crystal, space group, theory, remark, result
ZnK4As2, R-3m, GGA-PBEsol, -, volume of the unit cell (hexagonal axes) 748.4 Å³; number of atoms in the cell 21
CuMoO4-III, P-1, HSE06, not the ground state, cell volume V 137.7 Å³; number of atoms in the cell 12; volume per atom 11.47 Å³
GaCd2LiS4, Pmn21, r²SCAN, -, unit cell volume 362.6 Å³; number of formula units Z 2
CuY5, P4/mmm, r²SCAN, -, unit cell volume (Z = 1) 175.7 Å³; volume per atom 29.28 Å³